Simulation summary

Cl6Cs2Cu2Sr in C2/m by r2SCAN+rVV10 => CBM effective mass 0.49 m₀
MnTiO3 in Pnma by r2SCAN+U => CBM effective mass 1.30 m₀
MgO6SnTe in P-31c by r²SCAN => CBM effective mass 0.30 m₀
Cs2SnTe4Zn in I-42m by r2SCAN+SOC => CBM effective mass 0.45 m₀
Cu2HfS3 in P2_1/m by r²SCAN => CBM effective mass 1.10 m₀
Cu2HgSnSe3S in Cm by HSE06 + spin-orbit coupling => CBM effective mass 0.08 m₀
Hg3MgS4 in P-43m by PBEsol => CBM effective mass 0.05 m₀
C6H4AgN3O3 in P2_1/c by r2SCAN+rVV10 => CBM effective mass 12.00 m₀
CsH5N2O6S2 in P2_12_12_1 by r2SCAN+rVV10 => CBM effective mass 0.54 m₀
Ca2O4Sn in Pbam, -1.5% biaxial strain in the (010) plane by r²SCAN => CBM effective mass 0.39 m₀
K2CoCr4O14·2H2O in P-1 by r2SCAN+U => CBM effective mass 8.70 m₀
AsBaBiCaZn in Cmc2_1 by r²SCAN (remark: doubtful: the gap is so narrow that the bands may be inverted) => CBM effective mass 0.11 m₀